Simulation summary

crystal & symmetry & theory & remark & enthalpy of formation [eV/atom] \\
\hline
ordered SrSnZn0.5Cd0.5Sb2 & Cm & GGA-PBEsol & - & -0.4 \\
Pb3ZrO5 & P2_1/c & r2SCAN+rVV10 & - & -2.1 \\
RbTlCu4Cl4I2 & Pm & SG4 & - & -0.7 \\
Ni5CoCu4Bi2 & Cm & r²SCAN & doubtful: it relaxed to a cell whose proportions differ from the given one's by over 8% & 0.2 \\
ordered Mo0.5W0.5S3 & P4cc & DFT-LDA & doubtful: it includes the strain energy of another functional's geometry & -0.4 \\
MgRhSn2 & P4_2/mnm & r²SCAN & - & -0.3 \\
Hf3C2Bi2 & R-3m & r2SCAN+D4 & - & -0.8 \\
MoCoGaC & P6_3mc & GGA-PBEsol & - & -0.2 \\
TaMnIrNi & Pmmm & GGA-PBEsol & - & -0.4 \\
AgNp4O12 & P-1 & r²SCAN & - & -2.8 \\